Computed values

formula  symmetry  case  theory  highest power factor over relaxation time (300 K) [×10¹⁰ W/(m K² s)]  highest power factor over relaxation time (600 K) [×10¹⁰ W/(m K² s)]  highest power factor over relaxation time (900 K) [×10¹⁰ W/(m K² s)]
6H-perovskite ZnBa3Sb2O9  -  conduction-band electrons  r2SCAN + spin-orbit coupling  2.3  6.7  12
tetragonal Bi2TmO4I  P4/mmm  conduction-band electrons  r2SCAN + spin-orbit coupling  2.2  5.8  9.5
orthorhombic KP  P212121  conduction-band electrons  r2SCAN + spin-orbit coupling  5.4  14  25
monoclinic BiKP2S6  P21  p-type conduction  HSE06 + spin-orbit coupling  8.3  11  12